Computed values

LiHf2Al9 (No. 123) by DFT (r2SCAN) => unit cell volume (Z = 1) 197.8 Å³, volume per atom 16.48 Å³
CoNi5Pt2 (No. 123) by DFT (r2SCAN) => unit cell volume 95.28 Å³, number of atoms in the cell 8
HfPt2Se6 (No. 148) by HSE06+D3(BJ) => unit cell volume (hexagonal axes) 579.9 Å³, number of formula units Z 3
PtCu3Al4 (No. 229) by rVV10 => unit cell volume 221.7 Å³, number of formula units Z 2